Simulation summary

According to r²SCAN+D3(BJ), ZrTa<sub>2</sub>MoS<sub>8</sub> (space group Cm, No. 8) has a DOS within ~0.4 eV of E<sub>F</sub> of 0.479 states/eV per atom. According to DFT (r2SCAN), LaNiAs<sub>2</sub> (space group I-4m2, No. 119) has a K<sub>0</sub> of 99 GPa. According to DFT-PBEsol, Na3LaAc2Te6 (space group C2/m) (remark: doubtful) has a m<sub>e</sub>* of 0.44 m_e. According to hybrid DFT (HSE06), a La-on-Zn antisite defect (La<sub>Zn</sub>) in La<sub>2</sub>Zn<sub>2</sub>O<sub>5</sub> (space group Pnma, No. 62) (site 4c at 0.04 0.25 0.95) has a (+/0) defect level above the top of the valence band of 3.00 eV and a (+/0) defect level below the bottom of the conduction band of 0.39 eV. According to DFT (r2SCAN), Pd<sub>2</sub>RuSe<sub>2</sub> (space group Ibam, No. 72) has a palladium 4d occupation number per atom of 9.2, an occupied Pd 4d band center relative to the Fermi level of -2.77 eV, a ruthenium 4d occupation number per atom of 7.2, an occupied Ru 4d band center relative to the Fermi level of -2.89 eV, a selenium 4p occupation number per atom of 4.2 and an occupied Se 4p band center relative to the Fermi level of -4.93 eV. At the HSE06 with spin–orbit coupling level, conduction electrons in K<sub>2</sub>Pt(IO<sub>3</sub>)<sub>6</sub> (space group R-3, No. 148) (remark: The electrons are so heavy that they may hop rather than move in bands, which the calculation assumes) shows a maximum power factor per unit relaxation time (PF/τ) at 300 K of 4.8 ×10¹⁰ W/(m K² s), a maximum power factor per unit relaxation time (PF/τ) at 600 K of 6.6 ×10¹⁰ W/(m K² s) and a maximum power factor per unit relaxation time (PF/τ) at 900 K of 8.1 ×10¹⁰ W/(m K² s). According to MS-PBEl, Ag<sub>3</sub>BrI<sub>2</sub> (space group Imm2, No. 44) has a m<sub>e</sub>* of 0.22 m_e. At the DFT (r2SCAN) level, Ca2NiPd2 (space group Immm) shows a total magnetic moment per atom of 0.0 μB per atom. At the DFT (r2SCAN) level, TiPt<sub>8</sub>Cu<sub>2</sub> (space group C2/m, No. 12) shows a σ<sub>abs</sub>/V for a small spherical nanoparticle in water at λ = 400–700 nm of 10 μm²/μm³ and a σ<sub>abs</sub>/V for a small spherical nanoparticle in water at λ = 700–1350 nm of 2.7 μm²/μm³. At the hybrid DFT (HSE06) level, ReRu<sub>2</sub>GaGe<sub>4</sub> (space group P-4n2, No. 118) shows a calculated direct band gap of 1.30 eV. At the DFT (r2SCAN) level, SrCa2CdF8 (space group Pmmm) shows a magnitude of e²qQ/h at the Ca site of 0.275 MHz, a Ca NQR frequency ν<sub>NQR</sub> (highest line) of 0.055 MHz, an EFG V<sub>zz</sub> (Cd) of 1.49 ×10²¹ V/m² and a Cd quadrupolar asymmetry parameter η<sub>Q</sub> of 0.37. At the DFT (r2SCAN) level, HfNb<sub>3</sub>Al<sub>2</sub>C<sub>2</sub> (space group P3m1, No. 156) (remark: metallic, and in good metals electrons carry most of the heat) shows a ratio of bulk modulus to shear modulus of 1.45, a longitudinal sound velocity of 6.73 km s⁻¹, a sound velocity v<sub>T</sub> (shear mode) of 4.03 km s⁻¹, a Debye velocity of 4.46 km s⁻¹, a Debye temperature (Θ<sub>D</sub>) of 539 K and a minimum lattice thermal conductivity κ<sub>min</sub> of 1.4 W/(m·K). At the r²SCAN+rVV10 level, CaIn<sub>4</sub>SnSe<sub>8</sub> (space group R3m, No. 160) shows a ⟨q<sub>Bader</sub>⟩(Ca) of 1.48 e, a ⟨q<sub>Bader</sub>⟩(In) of 1.21 e, a ⟨q<sub>Bader</sub>⟩(Sn) of 1.02 e and a ⟨q<sub>Bader</sub>⟩(Se) of -0.92 e. At the DFT (r2SCAN) level, Sc<sub>3</sub>Co<sub>5</sub>B<sub>2</sub> (space group P4/mbm, No. 127) shows a scandium 3d occupation number per atom of 1.9, an occupied Sc 3d band center relative to the Fermi level of -1.93 eV, a cobalt 3d occupation number per atom of 7.9, an occupied Co 3d band center relative to the Fermi level of -1.81 eV, a boron 2p occupation number per atom of 2.8 and an occupied B 2p band center relative to the Fermi level of -3.89 eV. According to r²SCAN+rVV10 shifted to the HSE06 gap, Cu(OH)F (space group P2<sub>1</sub>/c, No. 14) has a refractive index in the long-wavelength limit of 1.68, an electronic dielectric constant of 2.81, a real refractive index (589 nm) of 1.70, a long-wavelength Δn of 0.083, a birefringence value (Δn) at λ = 589 nm of 0.096 and an Abbe number V<sub>d</sub> of 32. According to SevenNet-0 (machine-learned potential), Zr<sub>4</sub>B<sub>2</sub>SbS (space group P-6m2, No. 187) has an atomic volume of 18 A^3/atom. According to HSE03, the (100) surface plane of ZrNi<sub>5</sub>B<sub>2</sub> (space group Immm, No. 71) (6.7 Å film) (remark: doubtful: it includes the strain energy of another functional's geometry) has a surface formation energy of 2.4 J/m^2. At the hybrid DFT (HSE06) level, Na2V(SO4)F3 (space group P-1) shows a calculated direct band gap of 3.60 eV. According to DFT (r2SCAN), HfZr4C5 (space group I4/mmm) has a shear modulus μ of 176 GPa, a modulus of elasticity in tension of 423 GPa, a Poisson's ratio of 0.20, a ρ of 7.73 g cm⁻³, a modulus of hydrostatic compression of 234 GPa and a universal anisotropic index of 0.01. According to DFT (r2SCAN), Mg<sub>2</sub>Y<sub>2</sub>HgAu<sub>3</sub> (space group I4mm, No. 107) has a softest optical mode frequency at q = 0 (negative if unstable) of 45.59 cm⁻¹. According to DFT (r2SCAN), B-Ta<sub>2</sub>O<sub>5</sub> (+1% biaxial strain in the (100) plane) has an E(ε) − E(0) of 1.873 meV/atom and an average in-plane normal stress (+ tensile, − compressive) of 2.824 GPa. At the DFT (r2SCAN) level, Y<sub>3</sub>Pd<sub>3</sub>Al<sub>8</sub> (space group Immm, No. 71) shows an interband contribution to ε<sub>2</sub> at 3 eV of 17 and an interband contribution to ε<sub>2</sub> at 5 eV of 7.3. According to revPBE0, KAsS<sub>2</sub> (space group P-3m1, No. 164) has a calculated minimum direct band gap of 3.024 eV and a median of the optical transition energies of 4.918 eV. At the DFT (r2SCAN) level, SrMgPt<sub>4</sub>Sn<sub>2</sub> (space group R-3m, No. 166) shows a ΔE<sub>f</sub> of -0.7 eV per atom. At the DFT-PBEsol level, Cu2InAlO4 (space group P2/m) shows a shortest center-to-vertex distance in the O coordination polyhedron of 1.830 angstrom and a first-shell O bond distance (max.) of 2.187 angstrom. According to hybrid DFT (HSE06), I substituting for Br in Cs2OsCl5Br (space group I4mm) (1 in 4) has a total spin moment per cell of 8 μ_B and a maximum site-projected spin moment of 1.630 μ_B. According to DFT (r2SCAN), ZnInGaO<sub>4</sub> (space group R3m, No. 160) (remark: signs depend on the cell's orientation) has a d<sub>31</sub> (SHG) of -2.08 pm/V, a d<sub>33</sub> (SHG) of 0.63 pm/V and a d<sub>22</sub> (SHG) of -0.45 pm/V. According to DFT (r2SCAN), HfNiAu (space group I4mm) has a resistivity–mean free path product along the worst axis of 19.6 ×10⁻¹⁶ Ω m². According to r²SCAN+U, Sr<sub>3</sub>Y<sub>2</sub>BiCu<sub>3</sub>FeO<sub>12</sub> (space group Amm2, No. 38) has a ΔE<sub>f</sub> of -2.3 eV per atom. At the DFT (r2SCAN) level, Fe<sub>2</sub>NiSi (space group F-43m, No. 216) shows an interband contribution to ε<sub>2</sub> at 3 eV of 14 and an interband contribution to ε<sub>2</sub> at 5 eV of 7.8. At the r²SCAN+rVV10 level, YS<sub>2</sub>Cl<sub>2</sub> (space group P-1, No. 2) shows an effective mass of electrons at an angle of 7° to the crystallographic a axis of 5.1 m_e, an electron effective mass m<sub>e</sub>* at 18° from c of 10 m_e and an electron effective mass at 18° from the normal to the ac plane of 42 m_e. According to r²SCAN with spin–orbit coupling, valence-band holes in TiSe<sub>5</sub> (space group Cmcm, No. 63) (remark: The undoped crystal's own electrons and holes change the coefficient by 10 μV/K or more up to 10¹⁹ per cm³ at 300 K, up to 10¹⁹ at 600 K and up to 10²⁰ at 900 K, and the second set's often at heavier doping and lower temperature too. Those values, of which some even have their sign reversed, hang on the gap, and on giving electrons and holes the same relaxation time. r2SCAN usually makes a gap too narrow) has a thermoelectric power (TEP) at 900 K with doping of 1e+19 per cubic centimetre of 15 uV/K and a thermoelectric power (TEP) at 900 K with doping of 1e+20 per cubic centimetre of 86 uV/K.